Simulation summary

Within r2SCAN+rVV10, GeSb6I2 (P-3m1) is found to have a unit cell volume of 301.4 Å³ and a number of atoms in the cell of 9.

BaLi2HfSe3S (Cm) was studied in BEEF-vdW, where its unit cell volume (Z = 2) equals 434.2 Å³.

B2 MgLa was studied in DFT-LDA, where its unit-cell volume (Z = 1) equals 57.52 Å³.

ordered ZnTe0.8Se0.2 (P3m1) was studied in r2SCAN+rVV10, where its unit-cell volume (20 atoms) equals 539.6 Å³.